First-principles data

We ran HSE06 hybrid DFT on monoclinic Ba₂Ge₃SiO₁₀ (C2/m) and found that its min[E_CB2(k) − E_CB1(k)] for k near the CBM (HSE06, up to 5 eV) is 0.50 eV.
When Th3N4 (I-43d) is calculated with HSE06 hybrid DFT, the min[E_CB2(k) − E_CB1(k)] for k near the CBM (HSE06, up to 5 eV) is 0.00 eV and the limited density-of-states mass m_d for electrons with the HSE06 hybrid functional is 0.99 mₑ.